r2SCAN gives ZrSb [Cmcm] a unit-cell volume (24 atoms) of 570.7 Å³.

r2SCAN predicts that Nb$_2$O$_5$ [P1] has a unit cell volume (Z = 4) of 411.3 Å³ and a volume per atom of 14.69 Å³.

MACE-MPA-0+D3(BJ) (machine-learned potential) predicts that ZnTlAlO$_4$ [R3m] has a unit-cell volume (hexagonal axes, 21 atoms) of 252.7 Å³.

vdW-DF3-opt2 predicts that La2O2(SO4) [C2/c] has a unit-cell volume (Z = 4) of 490.3 Å³ and a volume per atom of 13.62 Å³.

r2SCAN predicts that Y5ScPd6 [Immm] has a cell volume of 500.2 Å³ and a number of atoms in the cell of 24.

r2SCAN+rVV10 predicts that KTa$_2$Se$_4$ [Pm] has a volume of the unit cell of 177.5 Å³, a number of formula units Z of 1 and a volume per atom of 25.36 Å³.

r2SCAN+rVV10 gives Ba$_2$TeSe$_2$ [I4/mmm] a unit cell volume of 340.7 Å³ and a number of atoms in the cell of 10.

PBE gives Si$_3$As$_4$ [P6$_3$/m] a unit cell volume (Z = 2) of 356.9 Å³.

r2SCAN predicts that RuNbO$_4$ [I4$_1$md] has a unit cell volume of 268.1 Å³ and a number of formula units Z of 4.

HSE06 predicts that MoSi2-type Ti2Pd [I4/mmm] has a cell volume V (Z = 2) of 95.18 Å³.

r2SCAN predicts that YBeB [P-6m2] has a cell volume V (Z = 1) of 42.66 Å³.

PET-MAD-S 1.6 (machine-learned potential) gives In$_4$Al$_2$PSb$_5$ [P3m1] a conventional cell volume (Z = 1) of 377.4 Å³ and a volume per atom of 31.45 Å³.